We ran PBEsol on BaAl2AgGe (I4mm) and found that its volume of the conventional unit cell is 220.5 Å³ and its number of atoms in the cell is 10.
We ran r2SCAN on magnesium hafnate (R-3, no. 148) and found that its volume of the conventional unit cell (hexagonal axes, 30 atoms) is 343.8 Å³.
We ran r2SCAN+rVV10 on AlCrF5 (C2/c) and found that its volume of the conventional unit cell (Z = 4) is 327.6 Å³ and its volume per atom is 11.70 Å³.
We ran OFR2 on C<sub>40</sub>Si<sub>39</sub>Ti (Cm, no. 8) and found that its volume of the conventional unit cell (Z = 2) is 1678 Å³.
When Heusler Au<sub>2</sub>InY is calculated with PBE, the volume of the conventional unit cell (Z = 4) is 344.0 Å³.
We ran PBEsol on AcCs<sub>2</sub>LaOS<sub>3</sub> (Pm, no. 6) and found that its volume of the conventional unit cell is 245.4 Å³ and its number of formula units Z is 1.
When Ba<sub>3</sub>Ni<sub>2</sub>O<sub>6</sub> (I4/mmm, no. 139) is calculated with r2SCAN, the volume of the conventional unit cell (22 atoms) is 328.6 Å³.
When CoCu<sub>8</sub>Ni<sub>3</sub> (P-3m1, no. 164) is calculated with PET-OMat-S (machine-learned potential), the volume of the conventional unit cell (12 atoms) is 136.7 Å³ and the volume per atom is 11.39 Å³.
When Al<sub>3</sub>As<sub>2</sub>SbSe<sub>3</sub>Zn<sub>3</sub> (Cm, no. 8) is calculated with PBEsol+D3, the volume of the conventional unit cell (Z = 2) is 552.7 Å³.
We ran r2SCAN on AlNb<sub>6</sub>Rh (Pm-3, no. 200) and found that its volume of the conventional unit cell (8 atoms) is 137.4 Å³ and its volume per atom is 17.18 Å³.
We ran HSEsol on CsNa<sub>2</sub>Sb<sub>3</sub>Zn<sub>3</sub> (P-62m, no. 189) and found that its volume of the conventional unit cell is 272.5 Å³ and its number of formula units Z is 1.
We ran PBEsol on La2AlNiO6 (P4/mmm) and found that its volume of the conventional unit cell is 107.7 Å³ and its number of atoms in the cell is 10.